We ran r²SCAN with HSE06 band edges on the sulfur self-interstitial (S_i) in AgCuS (copper silver sulfide) (space group Pnma, orthorhombic) (in the growth that favours it most) and found that its formation energy (charge 0, Fermi level at VBM) is 1.39 eV and its formation energy (charge -2, Fermi level at VBM) is 3.67 eV.
We ran r2SCAN on Cr1 Fe4 Ga1 (space group Imma, orthorhombic) and found that its Ga quadrupolar coupling magnitude is 7.97 MHz and its frequency of the uppermost Ga NQR line is 4.49 MHz.
When Co1 Ni9 Rh2 (space group P4/mmm, tetragonal) is calculated with r2SCAN, the ρλ figure of merit along the worst transport axis is 8.38 ×10⁻¹⁶ Ω m² and the current spin polarization is 39 %.
We ran r²SCAN+U on Ce1 F8 Li2 Y1 (space group I-4, tetragonal) and found that its ΔE_f is -4.04 eV/atom.